Rh$_{2}$FeGa [Fm$\bar{3}$m] by r2SCAN → imaginary part of the interband dielectric function at 0.5 eV 10, imaginary part of the interband dielectric function at 0.75 eV 14, imaginary part of the interband dielectric function at 1 eV 15, imaginary part of the interband dielectric function at 1.25 eV 15, imaginary part of the interband dielectric function at 1.5 eV 20, imaginary part of the interband dielectric function at 2 eV 25
Ni4SnAs3 [Imm2] by r2SCAN → imaginary part of the interband dielectric function at 0.5 eV 93, imaginary part of the interband dielectric function at 0.75 eV 46, imaginary part of the interband dielectric function at 1 eV 34, imaginary part of the interband dielectric function at 1.25 eV 28, imaginary part of the interband dielectric function at 1.5 eV 25, imaginary part of the interband dielectric function at 2 eV 15
Mg$_{2}$Ni$_{21}$P$_{6}$ [Fm$\bar{3}$m] by r2SCAN → imaginary part of the interband dielectric function at 0.5 eV 65, imaginary part of the interband dielectric function at 0.75 eV 58, imaginary part of the interband dielectric function at 1 eV 42, imaginary part of the interband dielectric function at 1.25 eV 37, imaginary part of the interband dielectric function at 1.5 eV 27, imaginary part of the interband dielectric function at 2 eV 16
Ca$_{2}$Ir$_{3}$PdGe$_{4}$ [P$\bar{4}$m2] by r2SCAN → imaginary part of the interband dielectric function at 3 eV 7.2, imaginary part of the interband dielectric function at 5 eV 5.9